Q: What does r²SCAN give for SrCuCrAs$_{2}$ (space group I$\bar{4}$m2, tetragonal)?
A: The volume of the conventional unit cell is 205.3 Å³ and the number of formula units Z is 2.

Task: estimate the PBEsol result for YScF6 (space group C2).
Answer: unit-cell volume 294.2 Å³ and number of formula units Z 2

Q: What does r2SCAN+SOC give for YbWF6 (space group Fm-3m)?
A: The unit cell volume (32 atoms) is 599.7 Å³.

Task: estimate the SevenNet-0 (machine-learned potential) result for Sr3SnO4 (space group Amm2).
Answer: cell volume V (16 atoms) 284.9 Å³